Calculated properties

r2SCAN+rVV10 predicts that the (001) surface of YScTe3 (P21/m) (ending in Te over Y) has a mean of the two principal surface stresses (tension positive) of 0.3 N/m.
r²SCAN gives the (0001) face of hexagonal LaCuSi (P6₃/mmc, #194) (terminated by half a plane of La, with CuSi beneath) a mean of the two principal surface stresses (tension positive) of 0.5 N/m.
r²SCAN gives the (101̄1) face of trigonal Ta₁₀Ga₆C (P3̄1m, #162) (Ta-terminated, with TaGa beneath) a mean of the two principal surface stresses (tension positive) of 2.1 N/m.
r²SCAN gives the (110) face of cubic YB₆ (Pm3̄m, #221) (terminated by half a plane of YB₂, with 2 B beneath) a mean of the two principal surface stresses (tension positive) of 1.8 N/m.
r²SCAN gives the (101) surface of TiIr (P4/mmm) (ending in TiIr over TiIr) a mean of the two principal surface stresses (tension positive) of 3.3 N/m.
r²SCAN predicts that the (010) face of orthorhombic LaFe₂Al₈ (Pbam, #55) (Al-terminated, with LaAl beneath) has a mean of the two principal surface stresses (tension positive) of 0.9 N/m.
r²SCAN predicts that the (011̄2) face of rhombohedral Sr₂LaMg₉ (R3̄m, #166) (terminated by 3 Mg, with Sr beneath) has a mean of the two principal surface stresses (tension positive) of 0.5 N/m.
r²SCAN predicts that the (001) face of tetragonal Ta₃P (P4₂/n, #86) (terminated by half a plane of TaP, with 2 Ta beneath) has a mean of the two principal surface stresses (tension positive) of 3.8 N/m.
r²SCAN predicts that the (110) face of cubic Ba₂InIrO₆ (Fm3̄m, #225) (terminated by 2 O, with Ba₂InIrO₂ beneath) has a mean of the two principal surface stresses (tension positive) of -0.3 N/m.
r²SCAN predicts that the (101̄1) face of hexagonal SrPd₃Al₂ (P6/mmm, #191) (terminated by half a plane of Pd, with Al beneath) has a mean of the two principal surface stresses (tension positive) of 0.4 N/m.
r²SCAN predicts that the (001) face of triclinic Ba₁₀Cu₅O₁₇ (P1̄, #2) (terminated by half a plane of Cu, with O and BaO beneath) has a mean of the two principal surface stresses (tension positive) of 0.2 N/m.
r²SCAN predicts that the (011̄8) face of rhombohedral MgHf₂Rh₄Zn (R3̄m, #166) (MgHf₂Rh₄Zn-terminated, with MgHf₂Rh₄Zn beneath) has a mean of the two principal surface stresses (tension positive) of 2.7 N/m.